DFT results

r²SCAN predicts that HfZr2CN2 [P-3m1] (on the lattice of HfNb2CN2) has a (ρλ)_c of 10.34 10⁻¹⁶ Ω m².
RPBE predicts that rhombohedral ZnGeN2 (zinc germanium nitride) [R-3m, rhombohedral] has a softest optical mode frequency at q = 0 (negative if unstable) of 73.64 cm-1.
GGA-PBEsol gives cubic V (vanadium) [Im-3m, cubic] (+1% biaxial strain in the (001) plane, other dimensions held) a basal-plane ρλ of 3.457 10⁻¹⁶ Ω m², a (ρλ)_c of 3.407 10⁻¹⁶ Ω m², an energy difference ΔE with respect to the unstrained lattice of 3.418 meV atom⁻¹ and a mean in-plane stress (negative in compression) of 4.114 GPa.
GGA-PBE gives tetragonal La2Ce5O10Te2 [I4/mmm, tetragonal] an enthalpy of formation of -3.18 eV/atom.
r²SCAN predicts that orthorhombic KPt3(CN)7 [Ama2, orthorhombic] has a total magnetic moment per atom of 0.00 μB/atom.
r²SCAN predicts that cubic Ba2HgSn [Fm-3m, cubic] has an enthalpy of formation of -0.75 eV/atom.
r2SCAN+D4 gives orthorhombic ordered LuSBr0.5Cl0.5 [Pmm2, orthorhombic] a mean atomic volume of 26.8 Å³ per atom.
Experimentally, SrCoO3 (Pm-3m) has a density of 5.605 g/cm³ (perovskite, from unit-cell volume). r²SCAN gives cubic perovskite strontium cobaltite [Pm-3m, cubic] a crystal density of 5.88 g/cc, an E_hull (compound itself excluded from the hull) of 95 meV atom⁻¹, a cohesive energy E_c of 4.95 eV/atom and an electronic DOS g(E_F) of 0.52 per eV per atom.
HSE predicts that monoclinic PtSnO4 [P21/c, monoclinic] has a calculated band gap E_g of 2.67 eV.
PBEsol+DMFT at 600 K with a fixed double counting predicts that orthorhombic Mn4FeIr [Cmmm, orthorhombic] (double counting: fixed, kelvin: 600) has a magnetic-ion contribution to the states at the poorer edge of the DMFT gap (0 if there is no gap or a wide band sets it) of 0.0 %.
r²SCAN gives elpasolite Cs2KScCl6 [Fm-3m] a crystal density of 2.88 g/cc, an E_hull (compound itself excluded from the hull) of -9 meV atom⁻¹ and a cohesive energy E_c of 3.82 eV/atom.
GGA-PBE gives orthorhombic Cs3BO3 (cesium orthoborate) [Cmcm, orthorhombic] (no spin) a crystal density of 4.20 g/cc and a cohesive energy E_c of 4.37 eV/atom.
PET-OMAD-S (machine-learned potential) predicts that rock-salt ScBi [Fm-3m] has an enthalpy of formation of -0.74 eV/atom.
PBEsol+DMFT at 600 K with no U on the anions, paramagnetic gives tetragonal KLaTcO4 [P4/nmm, tetragonal] (double counting: following, kelvin: 600) a paramagnetic DMFT band gap of 0.0 eV, a largest PM-state long-lived site magnetic moment along one axis calculated with DMFT of 2.1 μB and a largest equal-time local moment along one axis in DMFT of 2.49 μB.
In experiments on unstrained Y2O3 (Ia-3), the static permittivity is 15 (approximate value). GGA-PBEsol predicts that A-type yttrium(III) oxide (+4.5% shear strain between [11-20] and [0001]) has a static relative permittivity of 19.3.
PBE+D3 predicts that rhombohedral ordered ZnSe0.2Te0.8 [R3m, rhombohedral] has a mean atomic volume of 28.1 Å³ per atom.